compound; symmetry; system; method; remark; result; experiment
BiLaO2S; P3m1; -; r2SCAN; -; "energy above the convex hull 55 meV per atom; cohesive energy 5.18 eV/atom; theoretical density 7.12 g/cm3; formation enthalpy with spin-orbit coupling -2.122 eV/atom"; -
BeCdTe2; Pmc21; -; r2SCAN+rVV10 and r2SCAN; -; "Fröhlich α (electrons) 0.520; e⁻ polaron binding energy 14 meV; electron effective mass including polaronic renormalisation 0.37 m_e; Fröhlich polaron coupling constant for holes 0.582; hole polaron binding energy 16 meV; h⁺ polaron eff. mass 0.44 m_e"; -
(31-1)-oriented TaScCa2N4 surface; P2/m; outermost layer TaScCa2N4, subsurface TaScCa2N4, from the bulk band edges; r2SCAN; -; surface ionisation energy 3.0 eV; -
Cu4Pd5V; Pmma; -; r2SCAN; elastically unstable; "elastic modulus c11 285 GPa; elastic modulus c12 146 GPa; elastic modulus c13 89.0 GPa; elastic modulus c22 199 GPa; elastic modulus c23 180 GPa; elastic modulus c33 243 GPa"; -
CsHf2As3O12; R-3c; -; r2SCAN; -; "Pugh ratio (K/G) 2.12; longitudinal speed of sound 5.46 km s⁻¹; transverse elastic wave velocity vt 2.94 km s⁻¹; Debye sound velocity vD 3.28 km s⁻¹; θD 386 K; minimum lattice thermal conductivity 0.98 W m⁻¹ K⁻¹"; -
Nb3TiC2Sn2; P3m1; neutral Ti-on-Nb antisite (site 3 of 3), 32-atom cell, from the pure elements; MS1; doubtful: it includes the strain energy of another functional's geometry; E_f -0.6 eV; -
K2PI5; I4mm; -; DD-RSH-CAM; -; calculated minimum direct band gap 3.384 eV; -
Al2Ca3Si2; Immm; -; r2SCAN; -; "vibrational free energy F_vib at T = 50 K 38 meV per atom; vibrational free energy F_vib at T = 100 K 36 meV per atom; vibrational free energy F_vib at T = 200 K 21 meV per atom; vibrational free energy F_vib at T = 298 K -4 meV per atom; vibrational free energy F_vib at T = 600 K -123 meV per atom; vibrational free energy F_vib at T = 1000 K -339 meV per atom"; -
Cu8Pd; I4/mmm; -; r2SCAN; -; "Pd 4d partial density of states at the Fermi level per eV per Pd atom 0.16; Cu 3d partial density of states at the Fermi level per eV per Cu atom 0.098"; -
junction between PbTi0.25Hf0.75O3 and Ba0.5Ca0.5Hf0.25Sn0.75O3 grown on PbTi0.25Hf0.75O3(001); -; -; a dielectric-dependent hybrid + SOC; -; "valence band offset ΔEv (positive if lower in Ba0.5Ca0.5Hf0.25Sn0.75O3) 1.508 eV; calculated bandgap of PbTi0.25Hf0.75O3 3.374 eV; calculated bandgap of Ba0.5Ca0.5Hf0.25Sn0.75O3 5.031 eV"; -
Ti2CuO5; C2/c; -; r2SCAN; -; "Cu RMS displacement per axis at 0 K 0.041 Å; Ti RMS displacement per axis at 0 K 0.040 Å; O RMS displacement per axis at 0 K 0.056 Å"; -
WSe2/HfNCl vdW heterojunction; -; -; r2SCAN+rVV10 with HSE06 band edges; this method failed a lab check: barrier for holes; valence band offset ΔEv (positive if lower in WSe2) -2.244 eV; -
PdMgSc; P-62m; -; r2SCAN; -; density of states at the Fermi energy 0.83 per eV per atom; -
(010)-oriented Nb2TaHf3C6 surface; C2/m; 14.4 Å slab; rev-vdW-DF2; -; electronic density of states near the Fermi level (within about 0.2 eV) 0.315 states/eV per atom; -
BaTe3 (barium tritelluride); Pmma; -; r2SCAN+rVV10; -; "real permittivity ε′ at 633 nm -0.67; imaginary part of the dielectric function at 633 nm 8.4"; -
Fe4Nb; I4/mmm; -; TM; -; total magnetic moment per atom 1.6 μB per atom; -
TeSO5; P-1; wavelength: 248, thickness: 2000, diameter: 80, bias: 5, gap: HSE06, bands: semilocal, shift: 0.38; a photodiode's simulation (drift-diffusion from r2SCAN and HSE06, with an input set by hand); with an input set by hand; "photodiode 3 dB bandwidth 0.11 GHz; quantum efficiency η at λ = 248 nm 70 %; bandwidth-efficiency product 0.08 GHz; saturation current density J_sat 68.3 A/cm²"; -
VAuBaTe3; P21/m; -; r2SCAN+rVV10; -; "mean Bader charge on barium atoms 1.38 e; mean Bader charge on gold atoms -0.28 e; mean Bader charge on vanadium atoms 1.18 e; mean Bader charge on tellurium atoms -0.76 e"; -
Tl4TeSe; P21/m; -; r2SCAN+rVV10; -; "energy above the convex hull 24 meV per atom; cohesive energy 2.80 eV/atom; theoretical density 9.04 g/cm3; formation enthalpy with spin-orbit coupling -0.295 eV/atom"; -
AgBaAs; P63/mmc; -; HSE06 + SOC; -; "undoped thermopower at 600 K with ∇T along a 158 μV/K; undoped thermopower at 900 K with ∇T along a 129 μV/K; Seebeck coefficient along c at zero doping and T = 300 K -242 μV/K; Seebeck coefficient along c at zero doping and T = 600 K 62 μV/K; Seebeck coefficient along c at zero doping and T = 900 K 110 μV/K"; -
InMo2Ti3; P4/mmm; -; r2SCAN; -; density of states at the Fermi energy 0.82 per eV per atom; -
MoCr2YO6; R3; -; r2SCAN+U; -; saturation magnetisation μ_0M_s 0.31 T; -
GaCu2Pd; P4/mmm; -; r2SCAN; doubtful: differences from other cells or methods may come from unequal k-meshes, smearings or other settings; lowest optical-branch frequency at the BZ center (negative for an imaginary mode) 126.4 cm⁻¹; -
HgTe; P3221; -; r2SCAN+rVV10 and r2SCAN; -; "frequency of the strongest Raman-active phonon 103 cm⁻¹; strongest Raman peak area as % of total spectral area 65; Raman scattering efficiency S of the strongest mode 91000 ×10⁻⁹ per cm per sr; total Raman efficiency S_tot 140000 ×10⁻⁹ per cm per sr; average electronic dielectric constant 14.58"; HgTe (zincblende, F-43m): electronic permittivity = 14